Crystal  Symmetry  Theory  Result
LaBiScAlO6  I-4  SevenNet-l3i5 (machine-learned potential)  cell volume 243.8 Å³; number of atoms in the cell 20
AgAu  R3̄m  PET-OMAD-S (machine-learned potential)  unit cell volume (hexagonal axes, Z = 3) 100.5 Å³